Simulation summary

ordered Sn0.125Si0.375Ge0.5 (P-4m2) by r²SCAN => unit cell volume 184.0 Å³, number of atoms in the cell 8
OsF6 (P-31m) by r2SCAN+D3(BJ) => unit cell volume 92.96 Å³, number of atoms in the cell 7, volume per atom 13.28 Å³